Calculated properties

Within r²SCAN+rVV10, an Ag-on-Au substitution (Ag_{Au}) (next to 5 Au, 4 Sc and 1 V) in tetragonal ScVAu4 [P4/mmm, #123] (1 in 16) (remark: doubtful: it includes the strain energy of another functional's geometry) is found to have a substitutional energy of 0.7 eV.

Within LDA, Ga substituting for Pt in 1T-PtS2 [P-3m1] (1 in 9) (remark: doubtful: it includes the strain energy of another functional's geometry) is found to have a substitutional energy of -0.3 eV.

A Ni-on-Al substitution (NiAl) (13-fold site) in monoclinic Ru5Al6 [C2/m, #12] (1 in 18) was studied in PET-OMat-S (machine-learned potential), where its substitutional energy equals 1.9 eV.

Within r²SCAN, a Bi-on-Sr substitution (BiSr) in hexagonal Sr3FeN3 [P63/m, #176] (1 in 12) is found to have a substitutional energy of 2.4 eV.

S substituting for N (site 1 of 2) in CoN2O2I [Pnma] (1 in 16) was studied in HSE06+D3(BJ) (remark: doubtful: it includes the strain energy of another functional's geometry), where its substitutional energy equals -2.4 eV.

A Sb-on-Ge substitution (SbGe) in hexagonal Zr5Ge3 [P63/mcm, #193] (1 in 12) was studied in PBEsol, where its substitutional energy equals 0.4 eV.

An Ag-on-Zn substitution (AgZn) in tetragonal ZnAl2GeN4 [I-42m, #121] (1 in 5) was studied in LDA (remark: doubtful: it includes the strain energy of another functional's geometry), where its substitutional energy equals 3.7 eV.

Within PET-MAD-S 1.6 (machine-learned potential), a C-on-N substitution (CN) (site 1 of 2) in monoclinic ScHf5N6 [C2/m, #12] (1 in 18) is found to have a substitutional energy of 1.4 eV.

An In-on-Si substitution (InSi) in orthorhombic RuNi3Si8 [Fmmm, #69] (1 in 16) was studied in HSE06 (remark: doubtful: it includes the strain energy of another functional's geometry), where its substitutional energy equals 1.3 eV.

A Cd-on-Al substitution (CdAl) in tetragonal lithium aluminum telluride (LiAlTe2) [I-42d, #122] (1 in 16) was studied in HSE06, where its substitutional energy equals 1.8 eV.